Computed values

Within r2SCAN, tetragonal pentatungsten trisilicide is found to have a bare Drude plasma energy of 3.67 eV, a minimum unscreened ħω_p over polarizations of 3.51 eV, a lowest-energy plasmon of 23.79 eV, a localized surface plasmon resonance quality factor −ε$_{1}$/ε$_{2}$ at 633 nm of 0.08, a fraction of incident sunlight absorbed by an opaque specimen of 39 % and a daylight transmittance of a 10 nm film of 22 %.
Zr$_{3}$N [R-3c] was studied in r2SCAN, where its shear modulus μ equals 69 GPa and its elastic modulus equals 179 GPa.
Within r2SCAN, TiZrCS [P6$_{3}$mc] is found to have a Ti quadrupolar coupling magnitude of 2.30 MHz, a highest-frequency Ti NQR line of 0.494 MHz, a principal EFG component V$_{zz}$ at the C site of 0.44 ×10²¹ V/m², an electric field gradient asymmetry η at the carbon nucleus of 0.00, a principal EFG component V$_{zz}$ at the S site of 2.42 ×10²¹ V/m² and an electric field gradient asymmetry η at the sulfur nucleus of 0.00.
Ga$_{2}$Mg$_{3}$Se$_{6}$ [R3] was studied in r²SCAN+rVV10 and r²SCAN, where its elastic constant C$_{15}$ equals 0.4 GPa.
Within r2SCAN, Ni$_{3}$YSi$_{3}$ [I4/mmm] is found to have a reflectance at 450 nm of 40 %, a reflectance at 550 nm of 43 %, a reflectance at 633 nm of 44 % and a reflectance at 650 nm of 44 %.
Within r²SCAN+rVV10, C$_{16}$H$_{18}$N$_{2}$O$_{9}$ [P1] is found to have an elastic constant C$_{45}$ of -4.4 GPa, an elastic constant C$_{46}$ of 2.1 GPa and an elastic constant C$_{56}$ of -1.0 GPa.
Within OFR2, Ba2ScSnO6 [Fm-3m] is found to have an average volume per atom of 14.2 Å³ per atom.
Within MACE-MPA-0 (machine-learned potential), the $\mathrm{Pb_{In}}$ defect in In$_{2}$Hf$_{5}$ [P-1] (substitution level 1/8) is found to have a substitution energy E$_{sub}$ of 0.39 eV.
RhCuZn3 [Cmcm] was studied in r2SCAN, where its principal EFG component V$_{zz}$ at the Rh site equals 3.72 ×10²¹ V/m², its electric field gradient asymmetry η at the rhodium nucleus equals 0.09, its principal EFG component V$_{zz}$ at the Cu site equals 4.35 ×10²¹ V/m², its electric field gradient asymmetry η at the copper nucleus equals 0.06, its Cu quadrupolar coupling magnitude equals 23.2 MHz and its highest-frequency Cu NQR line equals 11.6 MHz.
Within r²SCAN+rVV10, the hexagonal Mo$_{2}$GaC(0001)/tetragonal Ta$_{2}$Si(112) interface is found to have a work per unit area to separate the interface into two free surfaces of 5.30 J m⁻², a d$_{min}$ (film–substrate) of 2.54 Å and a contact potential difference (CPD) of 0.794 eV.
BiY$_{2}$O$_{2}$ [I4/mmm] (under uniaxial strain of +3.6% in the [100] direction, other dimensions fixed) was studied in PBEsol (remark: doubtful), where its strain energy equals 10.08 meV/atom.
Within SG4, lutetium arsenate [I4$_{1}$/a] is found to have a calculated smallest direct gap of 3.737 eV.
Within r²SCAN with spin–orbit coupling, n-type carriers in NiTmSb [F-43m] (remark: The undoped crystal's own electrons and holes change the coefficient by 10 μV/K or more up to 10¹⁹ per cm³ at 600 K and up to 10²⁰ at 900 K, and the second set's often at heavier doping and lower temperature too. Those values, of which some even have their sign reversed, hang on the gap, and on giving electrons and holes the same relaxation time. In the DFT code and without spin-orbit coupling, HSE06 gives these bands a gap of 0.41 eV) is found to have a thermopower at 900 K for a doping level of 1e+18 cm⁻³ of 24 μV K⁻¹, a thermopower at 900 K for a doping level of 1e+19 cm⁻³ of -40 μV K⁻¹, a thermopower at 900 K for a doping level of 1e+20 cm⁻³ of -279 μV K⁻¹ and a thermopower at 900 K for a doping level of 1e+21 cm⁻³ of -146 μV K⁻¹.
Within r²SCAN+rVV10, the monoclinic TiS$_{3}$(001)/tetragonal MgF$_{2}$(100) interface is found to have a work per unit area to separate the interface into two free surfaces of 0.19 J m⁻², a d$_{min}$ (film–substrate) of 3.05 Å and a dipole-induced potential shift at the interface of 0.00 eV.
Within r2SCAN, Bi$_{4}$RhScBa$_{3}$ [Cm] (remark: the magnetic order is undecided) is found to have a net spin moment of 0.03 μ_B/atom.
Within r²SCAN+U, AlNiAgF$_{6}$ [P-31c] (absolute temperature 600 K) is found to have a median group velocity of heat-carrying phonons along the direction of highest thermal conductivity of 1.6 km/s and a median relaxation time τ of the heat carriers in the direction of maximum thermal conductivity of 1.4 ps.